Task: estimate the r²SCAN+U result for Cr$_{3}$KO$_{8}$ (C2/m, monoclinic).
Answer: energy offset ΔE to the next same-spin valence band 0.05 eV

Q: What does DFT (r2SCAN) give for PtCuAg$_{2}$O$_{4}$ (P2/m, monoclinic)?
A: The energy offset ΔE to the next same-spin valence band is 0.00 eV.

Q: What does r²SCAN+rVV10 give for DyGdH$_{2}$I$_{4}$ (P-6m2, hexagonal)?
A: The energy offset ΔE to the next same-spin valence band is 0.20 eV.

Task: estimate the r²SCAN+U result for MoZrBa$_{2}$O$_{6}$ (I4/mmm, tetragonal).
Answer: energy offset ΔE to the next same-spin valence band 0.00 eV